Simulation summary

According to r²SCAN+U+rVV10, monoclinic Al2MnI6Br2 (C2/m, No. 12) has a distance to the next valence band of its spin of 0.19 eV.